Ni3Pt in C2/m
functional: r2SCAN meta-GGA
maximum ρλ over the transport axes: 9.98 ×10⁻¹⁶ Ω m²
transport spin polarization: 20 %

GaMg2Sn3 in P4/mmm
functional: r2SCAN meta-GGA
maximum ρλ over the transport axes: 8.28 ×10⁻¹⁶ Ω m²